DFT-HSE06 run on B1 yttrium mononitride finished: unit cell volume = 116.4 Å³, number of formula units Z = 4